Simulation summary

| compound | space group | method | remark | result |
|---|---|---|---|---|
| Ga<sub>2</sub>PSb | P3m1 | BLYP | - | cell volume 109.4 Å³; number of formula units Z 1 |
| ZrIn<sub>6</sub> | Fm-3m | HSE06 | - | cell volume 700.9 Å³; number of atoms in the cell 28; volume per atom 25.03 Å³ |
| Ge<sub>6</sub>As<sub>4</sub>SbP | Cm | HSE06+D3 | - | cell volume 583.9 Å³; number of formula units Z 2; volume per atom 24.33 Å³ |
| HgCd<sub>3</sub>S<sub>4</sub> | R3m | PET-MAD-S 1.6+D3(BJ) (machine-learned potential) | - | cell volume (hexagonal axes) 604.1 Å³; number of formula units Z 3 |
| GdUO4 | I41/amd | r²SCAN | - | cell volume 310.3 Å³; number of formula units Z 4; volume per atom 12.93 Å³ |
| Bi<sub>2</sub>Sc<sub>2</sub>AlN<sub>5</sub> | R3m | PET-OMat-S (machine-learned potential) | - | cell volume (hexagonal axes) 389.4 Å³; number of formula units Z 3; volume per atom 12.98 Å³ |
| SnGeSTe | R3m | PET-MAD-S 1.6 (machine-learned potential) | doubtful: it relaxed to a cell whose proportions differ from the given one's by over 8% | cell volume (hexagonal axes) 328.4 Å³; number of formula units Z 3 |
| Pb<sub>2</sub>BiNbO<sub>6</sub> | C2/m | HSE06 | - | cell volume 299.8 Å³; number of atoms in the cell 20 |
| CuAgZnBr<sub>4</sub> | P222 | GFN1-xTB (tight binding) | doubtful: it relaxed to a cell whose proportions differ from the given one's by over 8% | cell volume 207.0 Å³; number of atoms in the cell 7 |
| 3R-YCuO<sub>2</sub> | - | SCAN+rVV10 | - | cell volume (hexagonal axes) 182.5 Å³; number of formula units Z 3 |
| RuIr<sub>3</sub>O<sub>8</sub> | Cmmm | SCAN | - | cell volume (24 atoms) 252.9 Å³ |
| BaZrPb2O6 | P4mm | HSE06 | - | cell volume 150.5 Å³; number of atoms in the cell 10; volume per atom 15.05 Å³ |
| Cu2ZnSnSeTe3 | Cm | PBEsol | - | cell volume (Z = 2) 425.0 Å³ |
| C<sub>12</sub>H<sub>16</sub>Br<sub>2</sub>CuN<sub>4</sub>O<sub>2</sub> | P-1 | r²SCAN+rVV10 | - | cell volume (37 atoms) 371.9 Å³ |
| CrTiNbO<sub>6</sub> | P4<sub>2</sub>nm | r²SCAN+U+rVV10 | - | cell volume 191.9 Å³; number of atoms in the cell 18 |
| W2S5O | C2/m | r²SCAN | - | cell volume 432.6 Å³; number of formula units Z 2 |